Calculated properties

OsGe2 (space group C2/m) was studied in DFT (PBE), where its cell volume V (Z = 4) equals 193.2 Å³.